Calculated properties

Ac2I2Te in R-3m, no. 166; r2SCAN+rVV10; cell volume (hexagonal axes) 627.0 Å³; number of formula units Z 3
O4SnTi in Cmmm, no. 65; HSE06 hybrid DFT; cell volume (12 atoms) 133.9 Å³
MoNb5Pt4 in P4/mmm, no. 123; SevenNet-l3i5 (machine-learned potential); cell volume 170.9 Å³; number of atoms in the cell 10
Al2GaInN6Sc2 in Cm, no. 8; DFT (PBE); cell volume 310.0 Å³; number of atoms in the cell 24
zirconium disilicide in P6_422, no. 181; rSCAN; cell volume (9 atoms) 149.3 Å³
BaNp3O12Tl2 in C2/m, no. 12; r2SCAN+U; cell volume 641.2 Å³; number of formula units Z 2; volume per atom 17.81 Å³
C2HfZr in R-3m, no. 166; PET-OMat-S (machine-learned potential); cell volume (hexagonal axes) 153.5 Å³; number of atoms in the cell 12
C2GaTa3 in P6_3/mmc, no. 194; r2SCAN meta-GGA; cell volume 157.3 Å³; number of formula units Z 2; volume per atom 13.11 Å³
Ga2S5Si in P2_1, no. 4; r2SCAN+rVV10; cell volume (16 atoms) 341.6 Å³; volume per atom 21.35 Å³
Ag3TaTe4 in P-43m, no. 215; r2SCAN meta-GGA; cell volume 267.9 Å³; number of formula units Z 1; volume per atom 33.49 Å³
B20 cobalt monosilicide in P2_13, no. 198; r2SCAN meta-GGA; cell volume (8 atoms) 84.22 Å³
Sr5CaSn3 in Imm2; r2SCAN meta-GGA; cell volume 749.3 Å³; number of formula units Z 2